orthorhombic InBiBa2Se5 (Cmc2_1), after r2SCAN+rVV10 structural relaxation / G0W0 and the Wannier-Mott model, for the lowest exciton, which may be dark or indirect (remark: estimated for the indirect exciton, with the direct one at 2.32 eV, and with the binding by the Wannier–Mott model) / computed optical gap 2.03 eV [experimental value: optical gap 1.4 eV (powder, 298 K, diffuse reflectance)]